Q: What does r2SCAN meta-GGA give for Ti10Si3Sb3 (P-62m, #189)?
A: The energy above hull is 90 meV/atom, the cohesive energy is 4.91 eV/atom, the states at Fermi level is 0.76 per eV per atom, the unenhanced Sommerfeld coefficient is 28.5 mJ/(mol K²), the density is 5.66 g/cm³ and the formation energy with spin-orbit coupling is -0.634 eV/atom.

Task: estimate the r2SCAN meta-GGA result for Ba2Nb5O9 (P4/mmm, #123).
Answer: specific heat at 300 K 0.372 J/(g K) and electrons part of heat capacity 2 J/(mol K)

Task: estimate the r²SCAN+rVV10 result for BiAlBr6 (P-1, #2).
Answer: vibrational entropy (50 K) 84.0 J/(mol K), vibrational entropy (100 K) 174.4 J/(mol K), vibrational entropy (200 K) 290.4 J/(mol K), vibrational entropy (298 K) 364.0 J/(mol K), vibrational entropy (600 K) 500.0 J/(mol K) and vibrational entropy (1000 K) 600.8 J/(mol K)

Task: estimate the PBEsol+DMFT result for Ta4Mo3 (P6/mmm, #191).
Answer: electronic heat capacity coefficient γ 17.367 mJ/(mol K²)

Task: estimate the PBEsol+DMFT result for ZrV2 (P6/mmm).
Answer: electronic heat capacity coefficient γ 15.384 mJ/(mol K²)
When ZrV2 (Laves phase, Fd-3m) is measured, the Sommerfeld coefficient is 49.5 mJ/(mol K²).

Q: What does r²SCAN+rVV10 give for amorphous silicon-boron-carbon (19 at.% Si, 38 at.% B and 43 at.% C, 2.527 g/cm3) (remark: a learned potential made the glass)?
A: The vibrational entropy at 300 K is 0.972 k_B per atom and the zero-point energy is 120 meV/atom.

Task: estimate the PET-OMAD-S (machine-learned potential) result for Ga3AlP2N2 (Cmm2).
Answer: lowest optical phonon at the zone centre (negative if imaginary) 122.5 cm⁻¹, mean linear thermal expansion coefficient at 300 K 5.115 10⁻⁶/K, mean Grüneisen parameter at 300 K 0.817, heat capacity at constant pressure at 300 K 161.12 J/(mol K) and entropy at 298.15 K 168.16 J/(mol K)

Q: What does r²SCAN, quasi-harmonic to first order, at constant pressure, with the electrons' part, if any give for zircon-type LuVO4 (I41/amd, #141)?
A: The heat capacity at constant pressure at 300 K by r2SCAN is 111.6 J/(mol K).

Q: What does PBEsol+DMFT give for TiO (P-62m) (-1.5% biaxial strain in the (0001) plane)?
A: The electronic heat capacity coefficient γ is 0.420 mJ/(mol K²).

Task: estimate the r²SCAN+rVV10 result for La4RuSeS2 (P2/m).
Answer: energy above hull 67 meV/atom, cohesive energy 5.85 eV/atom, states at Fermi level 0.69 per eV per atom, unenhanced Sommerfeld coefficient 12.96 mJ/(mol K²) and density 6.20 g/cm³

Task: estimate the PBEsol+DMFT result for a (001)-oriented film of HfCrP (about 8 Å thick, with Zr for the outermost Hf).
Answer: electronic heat capacity coefficient γ 7.434 mJ/(mol K²)

Task: estimate the r2SCAN meta-GGA result for Cu15Ga (P4/mmm, #123).
Answer: energy above hull 5 meV/atom, cohesive energy 3.85 eV/atom, states at Fermi level 0.31 per eV per atom, unenhanced Sommerfeld coefficient 11.8 mJ/(mol K²) and density 9.14 g/cm³

Task: estimate the r2SCAN meta-GGA result for stoichiometric Ni2In.
Answer: volume change on forming from the elements -13.77 %, heat of formation -3.00 kJ/mol and energy above competing phases 39.93 kJ/mol

Task: estimate the PBEsol+DMFT result for Zr2CoIr3In2 (C222) (+1% biaxial strain in the (010) plane).
Answer: electronic heat capacity coefficient γ 11.384 mJ/(mol K²)

Q: What does r²SCAN+rVV10 give for ScSe3 (Cmcm, #63)?
A: The energy above hull is 84 meV/atom, the cohesive energy is 4.23 eV/atom, the states at Fermi level is 0.16 per eV per atom, the unenhanced Sommerfeld coefficient is 1.48 mJ/(mol K²) and the density is 5.55 g/cm³.

Q: What does r2SCAN meta-GGA give for Mg2NbIr5B2 (P4/mbm, #127)?
A: The energy above hull is 62 meV/atom, the cohesive energy is 6.33 eV/atom, the states at Fermi level is 0.28 per eV per atom, the unenhanced Sommerfeld coefficient is 6.7 mJ/(mol K²), the density is 13.73 g/cm³ and the formation energy with spin-orbit coupling is -0.526 eV/atom.